Compound & Symmetry & Theory & Remark & Result \\
\hline
In1 Se3 Y1 & #156 & r²SCAN+rVV10 and r²SCAN & signs depend on the cell's orientation & piezoelectric tensor component e15 -0.04 C/m²; piezoelectric tensor component e22 0.07 C/m²; piezoelectric tensor component e31 -0.21 C/m²; piezoelectric tensor component e33 -0.71 C/m² \\
Al1 In2 Sb3 & #119 & r²SCAN+rVV10 and r²SCAN & signs depend on the cell's orientation & piezoelectric tensor component e15 -0.10 C/m²; piezoelectric tensor component e31 -0.09 C/m² \\